Cs4BeBi2 (No. 166) / r2SCAN+rVV10 / magnitude of the Bi quadrupole coupling constant 68.0 MHz / highest zero-field quadrupole resonance frequency of the Bi nuclei 11.3 MHz
ScNi3Ga2 (P6/mmm) / r2SCAN / magnitude of the Ni quadrupole coupling constant 3.86 MHz / highest zero-field quadrupole resonance frequency of the Ni nuclei 2.18 MHz / Vzz(Ga) -9.16 ×10²¹ V/m² / Ga-site field-gradient asymmetry parameter 0.00 / magnitude of the Ga quadrupole coupling constant 37.9 MHz / highest zero-field quadrupole resonance frequency of the Ga nuclei 18.9 MHz
NiCuSb2 (P-3m1) / r2SCAN / magnitude of the Cu quadrupole coupling constant 20.0 MHz / highest zero-field quadrupole resonance frequency of the Cu nuclei 10.0 MHz / Vzz(Sb) 6.95 ×10²¹ V/m² / Sb-site field-gradient asymmetry parameter 0.00 / magnitude of the Sb quadrupole coupling constant 91.2 MHz / highest zero-field quadrupole resonance frequency of the Sb nuclei 27.4 MHz
BaCu2Sn2 (I4/mmm) / r2SCAN / magnitude of the Cu quadrupole coupling constant 3.79 MHz / highest zero-field quadrupole resonance frequency of the Cu nuclei 1.90 MHz / Vzz(Sn) 13.4 ×10²¹ V/m² / Sn-site field-gradient asymmetry parameter 0.00
RuHBr4 (No. 15) / r2SCAN+rVV10 / magnitude of the H quadrupole coupling constant 0.031 MHz / highest zero-field quadrupole resonance frequency of the H nuclei 0.023 MHz
SrBi2Ta2O9 (No. 41) / r2SCAN / magnitude of the Bi quadrupole coupling constant 539 MHz / highest zero-field quadrupole resonance frequency of the Bi nuclei 89.3 MHz / Vzz(Ta) -10.7 ×10²¹ V/m² / Ta-site field-gradient asymmetry parameter 0.40 / magnitude of the Ta quadrupole coupling constant 817 MHz / highest zero-field quadrupole resonance frequency of the Ta nuclei 172 MHz
Ca2ZrTaN4 (No. 10) / r2SCAN / magnitude of the Ta quadrupole coupling constant 637 MHz / highest zero-field quadrupole resonance frequency of the Ta nuclei 137 MHz
NaLiUI6 (P-31c) / r2SCAN+U / magnitude of the Li quadrupole coupling constant 0.0057 MHz / highest zero-field quadrupole resonance frequency of the Li nuclei 0.0028 MHz / Vzz(I) 14.6 ×10²¹ V/m² / I-site field-gradient asymmetry parameter 0.95 / magnitude of the I quadrupole coupling constant 242 MHz / highest zero-field quadrupole resonance frequency of the I nuclei 64.6 MHz
LiIO3 (No. 86) / r2SCAN / magnitude of the I quadrupole coupling constant 909 MHz / highest zero-field quadrupole resonance frequency of the I nuclei 273 MHz
Pd9InGa2 (No. 123) / r2SCAN / magnitude of the Ga quadrupole coupling constant 1.03 MHz / highest zero-field quadrupole resonance frequency of the Ga nuclei 0.513 MHz
TiVMnFe (No. 99) / r2SCAN / magnitude of the V quadrupole coupling constant 0.688 MHz / highest zero-field quadrupole resonance frequency of the V nuclei 0.147 MHz / Vzz(Mn) 0.47 ×10²¹ V/m² / Mn-site field-gradient asymmetry parameter 0.00 / magnitude of the Mn quadrupole coupling constant 3.75 MHz / highest zero-field quadrupole resonance frequency of the Mn nuclei 1.13 MHz
BaCaCdP2 (No. 36) / r2SCAN+rVV10 / magnitude of the Ca quadrupole coupling constant 1.36 MHz / highest zero-field quadrupole resonance frequency of the Ca nuclei 0.288 MHz / Vzz(Cd) 6.14 ×10²¹ V/m² / Cd-site field-gradient asymmetry parameter 0.69
Rb2HfSb2O6 (C2/m) / r2SCAN+rVV10 / magnitude of the Hf quadrupole coupling constant 438 MHz / highest zero-field quadrupole resonance frequency of the Hf nuclei 93.8 MHz / Vzz(Sb) -33.5 ×10²¹ V/m² / Sb-site field-gradient asymmetry parameter 0.00 / magnitude of the Sb quadrupole coupling constant 440 MHz / highest zero-field quadrupole resonance frequency of the Sb nuclei 132 MHz
CaIrCuGe2 (No. 119) / r2SCAN / magnitude of the Cu quadrupole coupling constant 15.1 MHz / highest zero-field quadrupole resonance frequency of the Cu nuclei 7.54 MHz / Vzz(Ge) -6.64 ×10²¹ V/m² / Ge-site field-gradient asymmetry parameter 0.48 / magnitude of the Ge quadrupole coupling constant 31.5 MHz / highest zero-field quadrupole resonance frequency of the Ge nuclei 5.15 MHz
HfZrFe (No. 12) / r2SCAN / magnitude of the Zr quadrupole coupling constant 16.6 MHz / highest zero-field quadrupole resonance frequency of the Zr nuclei 4.90 MHz / Vzz(Fe) -4.21 ×10²¹ V/m² / Fe-site field-gradient asymmetry parameter 0.36
KCr4O8 (No. 87) / r2SCAN+U / magnitude of the Cr quadrupole coupling constant 15.2 MHz / highest zero-field quadrupole resonance frequency of the Cr nuclei 8.50 MHz
CsNa2CuCl4 (No. 63) / r2SCAN+rVV10 / magnitude of the Na quadrupole coupling constant 0.816 MHz / highest zero-field quadrupole resonance frequency of the Na nuclei 0.410 MHz / Vzz(Cu) -2.39 ×10²¹ V/m² / Cu-site field-gradient asymmetry parameter 0.80 / magnitude of the Cu quadrupole coupling constant 12.7 MHz / highest zero-field quadrupole resonance frequency of the Cu nuclei 6.99 MHz
Mg2HfPd3 (No. 123) / r2SCAN / magnitude of the Hf quadrupole coupling constant 211 MHz / highest zero-field quadrupole resonance frequency of the Hf nuclei 45.1 MHz
C12H16BN6NaS3 (No. 2) / r2SCAN+rVV10 / magnitude of the B quadrupole coupling constant 1.60 MHz / highest zero-field quadrupole resonance frequency of the B nuclei 0.802 MHz
PbCdMnF6 (P-31c) / r2SCAN+U / magnitude of the Mn quadrupole coupling constant 11.9 MHz / highest zero-field quadrupole resonance frequency of the Mn nuclei 3.56 MHz / Vzz(F) -5.51 ×10²¹ V/m² / F-site field-gradient asymmetry parameter 0.26
SrTiTeO6 (No. 163) / r2SCAN / magnitude of the Ti quadrupole coupling constant 9.87 MHz / highest zero-field quadrupole resonance frequency of the Ti nuclei 2.12 MHz / Vzz(Te) 0.70 ×10²¹ V/m² / Te-site field-gradient asymmetry parameter 0.00 / Vzz(O) 9.05 ×10²¹ V/m² / O-site field-gradient asymmetry parameter 0.20
SrPt12B6 (No. 166) / r2SCAN / magnitude of the B quadrupole coupling constant 1.74 MHz / highest zero-field quadrupole resonance frequency of the B nuclei 0.869 MHz
C40 VGe2 (P6422) / r2SCAN / magnitude of the Ge quadrupole coupling constant 32.8 MHz / highest zero-field quadrupole resonance frequency of the Ge nuclei 5.30 MHz
NiAlGe (No. 129) / r2SCAN / magnitude of the Al quadrupole coupling constant 5.03 MHz / highest zero-field quadrupole resonance frequency of the Al nuclei 1.51 MHz / Vzz(Ge) -7.39 ×10²¹ V/m² / Ge-site field-gradient asymmetry parameter 0.00 / magnitude of the Ge quadrupole coupling constant 35.0 MHz / highest zero-field quadrupole resonance frequency of the Ge nuclei 5.84 MHz
NbV2Ir3 (P4/mmm) / r2SCAN / magnitude of the V quadrupole coupling constant 1.27 MHz / highest zero-field quadrupole resonance frequency of the V nuclei 0.272 MHz
ordered NiSb0.5As0.5 (No. 57) / r2SCAN / magnitude of the As quadrupole coupling constant 26.9 MHz / highest zero-field quadrupole resonance frequency of the As nuclei 13.5 MHz
Ta2RuSi2 (No. 127) / r2SCAN / magnitude of the Ru quadrupole coupling constant 10.4 MHz / highest zero-field quadrupole resonance frequency of the Ru nuclei 3.12 MHz / Vzz(Si) 2.36 ×10²¹ V/m² / Si-site field-gradient asymmetry parameter 0.97
LaNiCu11 (C2/m) / r2SCAN / magnitude of the Ni quadrupole coupling constant 16.4 MHz / highest zero-field quadrupole resonance frequency of the Ni nuclei 8.46 MHz
CaAu4ZnIn2 (No. 166) / r2SCAN / magnitude of the Zn quadrupole coupling constant 8.54 MHz / highest zero-field quadrupole resonance frequency of the Zn nuclei 2.56 MHz / Vzz(In) 7.39 ×10²¹ V/m² / In-site field-gradient asymmetry parameter 0.00 / magnitude of the In quadrupole coupling constant 138 MHz / highest zero-field quadrupole resonance frequency of the In nuclei 23.0 MHz
Ca3Pd4Bi2As2 (No. 164) / r2SCAN / magnitude of the As quadrupole coupling constant 16.2 MHz / highest zero-field quadrupole resonance frequency of the As nuclei 8.08 MHz
K4GeBr6 (No. 128) / r2SCAN+rVV10 / magnitude of the Ge quadrupole coupling constant 26.2 MHz / highest zero-field quadrupole resonance frequency of the Ge nuclei 4.37 MHz
La2Cu2Zn (No. 65) / r2SCAN / magnitude of the Cu quadrupole coupling constant 29.3 MHz / highest zero-field quadrupole resonance frequency of the Cu nuclei 15.0 MHz / Vzz(Zn) -3.00 ×10²¹ V/m² / Zn-site field-gradient asymmetry parameter 0.40 / magnitude of the Zn quadrupole coupling constant 8.84 MHz / highest zero-field quadrupole resonance frequency of the Zn nuclei 2.58 MHz